Computed values

Task: estimate the DFT (r2SCAN) result for LaLuSe₃ in Pnma.
Answer: unit cell volume (Z = 4) 550.1 Å³

Task: estimate the DFT (r2SCAN) result for CaV₄O₁₀ in Aem2.
Answer: cell volume V 771.0 Å³ and number of formula units Z 4